monoclinic Rh<sub>5</sub>Mg<sub>3</sub>GdB (P2/m, No. 10) was studied in r²SCAN, where its unit cell volume equals 300.8 Å³ and its number of atoms in the cell equals 20.
Within HSE06+D3, orthorhombic TaKB<sub>2</sub>O<sub>6</sub> (Pmn2<sub>1</sub>, No. 31) is found to have a cell volume (Z = 2) of 263.4 Å³ and a volume per atom of 13.17 Å³.
Within r2SCAN+rVV10, trigonal Mg<sub>3</sub>Si<sub>2</sub>S<sub>6</sub> (P-31c, No. 163) is found to have a conventional cell volume (22 atoms) of 432.3 Å³ and a volume per atom of 19.65 Å³.
Within HSE06, triclinic Sn<sub>2</sub>Ga<sub>7</sub>Sc<sub>23</sub>O<sub>48</sub> (P1, No. 1) is found to have a volume of the unit cell of 926.4 Å³ and a number of atoms in the cell of 80.
tetragonal In<sub>8</sub>CuAgNi<sub>2</sub> (P422, No. 89) was studied in r²SCAN, where its unit cell volume equals 235.5 Å³ and its number of formula units Z equals 1.
Within r²SCAN, Zr12AgIn3 (P4/mmm) is found to have a unit cell volume (Z = 1) of 352.3 Å³ and a volume per atom of 22.02 Å³.
hexagonal Au<sub>2</sub>Ca (P6<sub>3</sub>/mmc, No. 194) was studied in r²SCAN, where its volume of the unit cell equals 135.6 Å³ and its number of atoms in the cell equals 6.
Within GGA-PBEsol, Fe5Pt2Ni3 (P2/m) is found to have a cell volume V (Z = 1) of 119.1 Å³.
Within CHGNet 0.3.0 (machine-learned potential), anatase-type zirconium dioxide is found to have a unit cell volume (Z = 4) of 178.8 Å³.
Within r²SCAN, cubic Zn<sub>3</sub>Ni<sub>2</sub>Si (Fd-3m, No. 227) is found to have a unit-cell volume of 1188 Å³ and a number of formula units Z of 16.
tetragonal ZrHfBa<sub>2</sub>O<sub>6</sub> (P4/mmm, No. 123) was studied in SevenNet-0 (machine-learned potential), where its cell volume V (10 atoms) equals 151.2 Å³.
Within GGA-PBEsol, trigonal Al<sub>6</sub>CuIr<sub>2</sub> (P-3m1, No. 164) is found to have a volume of the conventional unit cell (Z = 1) of 147.8 Å³ and a volume per atom of 16.42 Å³.
Within PET-OMAD-S (machine-learned potential), In2BPBi2 (I-4m2) is found to have a unit cell volume of 328.4 Å³ and a number of atoms in the cell of 12.
HfNb5N6 (C2/m) was studied in SevenNet-0 (machine-learned potential), where its unit cell volume (24 atoms) equals 266.4 Å³.
rhombohedral CdCs<sub>4</sub>Ge<sub>3</sub>Cl<sub>12</sub> (R3m, No. 160) was studied in r2SCAN+rVV10, where its unit cell volume (hexagonal axes, 60 atoms) equals 1778 Å³ and its volume per atom equals 29.64 Å³.
monoclinic Fe<sub>2</sub>BaP<sub>2</sub>Br<sub>2</sub> (C2/m, No. 12) was studied in GGA-PBEsol, where its conventional cell volume equals 304.5 Å³, its number of formula units Z equals 2 and its volume per atom equals 21.75 Å³.
tetragonal MoHf<sub>2</sub> (I4/mmm, No. 139) was studied in PET-OMat-S (machine-learned potential), where its volume of the unit cell equals 120.0 Å³, its number of formula units Z equals 2 and its volume per atom equals 20.00 Å³.
Within SevenNet-0 (machine-learned potential), cubic WHf<sub>6</sub>Si (Pm-3, No. 200) is found to have a volume of the unit cell of 155.9 Å³ and a number of atoms in the cell of 8.
orthorhombic AgPd<sub>4</sub>B (Immm, No. 71) was studied in r²SCAN, where its unit cell volume equals 339.8 Å³ and its number of atoms in the cell equals 24.
monoclinic Co<sub>3</sub>FeV<sub>2</sub> (C2, No. 5) was studied in PET-OMat-S (machine-learned potential), where its unit cell volume equals 138.0 Å³, its number of atoms in the cell equals 12 and its volume per atom equals 11.50 Å³.
chalcopyrite zinc tin antimonide was studied in HSE06, where its volume of the unit cell equals 507.4 Å³ and its number of formula units Z equals 4.
Zn3SeTe2 (P3m1) was studied in Stillinger-Weber (force field), where its unit cell volume equals 317.7 Å³ and its number of formula units Z equals 2.
hexagonal BeRbSb (P-6m2, No. 187) was studied in PET-OMAD-S (machine-learned potential), where its volume of the unit cell (3 atoms) equals 86.01 Å³.
Within GGA-PBE, orthorhombic TaNbO<sub>4</sub> (Pmn2<sub>1</sub>, No. 31) is found to have a unit-cell volume (12 atoms) of 144.5 Å³.
Within r²SCAN, orthorhombic AlCo<sub>2</sub>Lu<sub>2</sub> (Immm, No. 71) is found to have a cell volume V (10 atoms) of 174.6 Å³ and a volume per atom of 17.46 Å³.
Within r2SCAN+U, orthorhombic CuBa<sub>2</sub>O<sub>3</sub> (Immm, No. 71) is found to have a unit-cell volume of 204.6 Å³ and a number of atoms in the cell of 12.
WMoIrCoCu4 (Amm2) was studied in GGA-PBEsol, where its unit cell volume equals 203.7 Å³ and its number of atoms in the cell equals 16.
Within LDA, tetragonal NiCoP<sub>2</sub> (P4/mmm, No. 123) is found to have a unit-cell volume of 43.31 Å³ and a number of atoms in the cell of 4.
cubic RaPo (Fm-3m, No. 225) was studied in r²SCAN, where its unit cell volume equals 406.1 Å³ and its number of atoms in the cell equals 8.
Within r²SCAN, monoclinic RuMgY<sub>2</sub>O<sub>6</sub> (P2<sub>1</sub>/c, No. 14) is found to have a volume of the unit cell of 227.4 Å³ and a number of formula units Z of 2.
monoclinic NiPt<sub>2</sub>CoSi<sub>4</sub> (Pm, No. 6) was studied in GGA-PBEsol, where its conventional cell volume equals 105.9 Å³ and its number of atoms in the cell equals 8.
trigonal CdMgSe<sub>2</sub> (P3m1, No. 156) was studied in revTPSS, where its conventional cell volume equals 222.7 Å³, its number of formula units Z equals 2 and its volume per atom equals 27.84 Å³.